DFT results

compound, symmetry, system, method, result
orthorhombic Ca27Po2S25, Immm, -, HSE06, computed band gap including spin-orbit coupling 2.23 eV
tetragonal AuCu2Br4, P-42m, -, r2SCAN+rVV10, computed band gap including spin-orbit coupling 0.00 eV
monoclinic Ta12Bi3YO36, Cm, -, r2SCANh, computed band gap including spin-orbit coupling 4.09 eV; D_calc 8.71 g/cc; decomposition energy (negative if stable) 13 meV/atom
Sr0.631Ca0.369O, Fm-3m, random alloy, HSE06, computed band gap including spin-orbit coupling 4.91 eV; computed smallest direct gap 5.09 eV; computed band gap bowing parameter 0.23 eV
La2MnIr3As4, P-4m2, -, r²SCAN, computed band gap including spin-orbit coupling 0.00 eV
hexagonal Pd2La2SbAs, P-6m2, -, HSE06, computed band gap including spin-orbit coupling 0.00 eV
AlP0.509Sb0.491, F-43m, random alloy, HSE06, computed band gap including spin-orbit coupling 1.55 eV; computed band gap bowing parameter 1.58 eV; bowing parameter b (with SOC) 1.63 eV
triclinic Cu2Te2Se, P-1, -, HSE06, computed band gap including spin-orbit coupling 0.00 eV
tetragonal Mn2PuGdAs2O2, P4mm, -, r²SCAN, computed band gap including spin-orbit coupling 0.23 eV
orthorhombic Ir6WMg5, Immm, -, r²SCAN, computed band gap including spin-orbit coupling 0.00 eV
LaIr2In5, Immm, -, r²SCAN, computed band gap including spin-orbit coupling 0.00 eV
monoclinic Mg2Ba3Sb4, C2/m, -, HSE06, computed band gap including spin-orbit coupling 0.00 eV